First-principles data

| Compound | Symmetry | Method | Onset of opposite-spin states below the top of the valence band [eV] | Conduction band edge splitting ΔE_c between spin channels [eV] |
|---|---|---|---|---|
| Eu3Gd(PO4)4 | Cm | r2SCAN | 0.21 | 3.84 |